First-principles data

With G0W0@r2SCAN, we obtain for A-type Pr2O3 (space group P-3m1) (remark: 4f levels left out) a calculated G0W0 direct quasiparticle gap of 6.07 eV.